## Co1 Ni4 Pd3 (space group #123)
EAM (force field) results
V/N: 13 Å³ per atom

## Sr2Sc3InO8 (space group Cm), +2.25% biaxial strain in the (100) plane
r2SCAN+SOC results
V/N: 13 Å³ per atom

## Hf2 N1 Si1 (space group #71)
DFT-LDA results
V/N: 15 Å³ per atom

## Ge2 S3 Se1 Sn2 (space group #8), -2% isotropic strain within the (001) plane
r2SCAN meta-GGA results
remark: doubtful: it relaxed to a cell whose proportions differ from the given one's by over 8%
V/N: 24 Å³ per atom

## Bi2AsS2 (space group C2/m)
r2SCAN meta-GGA results
V/N: 27 Å³ per atom

## Ba2 Br1 Sn1 (space group #12)
r2SCAN+rVV10 results
V/N: 39 Å³ per atom

## I6 Mg1 Na1 Y1 (space group #149)
DFT (PBEsol) results
V/N: 38 Å³ per atom

## Mg2 Ru1 Sc2 (space group #139)
r2SCAN meta-GGA results
V/N: 21 Å³ per atom